First-principles data

compound	space group	theory	calculated VBM–CBM gap [eV]
V7Cr	I4/mmm	r²SCAN	0.00